Simulation summary

DFT (PBE) predicts that V2Si2O7 (C2/m, monoclinic) has a volume of 10.9 Å³ per atom. RPBE predicts that D022 TiAl3 (I4/mmm, tetragonal) has a volume of 16.1 Å³ per atom. DFT (r2SCAN) gives Na4GeO4 (I-4, tetragonal) a volume of 17.5 Å³ per atom. DFT (r2SCAN) predicts that LiIrAs (P4/nmm) has a volume of 16.2 Å³ per atom. DFT (r2SCAN) gives RbBa3Ge4 (Pmm2, orthorhombic) a volume of 33.6 Å³ per atom. DFT (r2SCAN) gives NaCu2S2 (P-3m1, trigonal) a volume of 17.0 Å³ per atom. DFT (PBEsol) gives MoTiGe2Si2 (F222, orthorhombic) a volume of 14.3 Å³ per atom. DFT (PBEsol) gives Sc2AlN3 (I4/mmm, tetragonal) (+4.5% uniaxial strain along [001]) a volume of 10.6 Å³ per atom.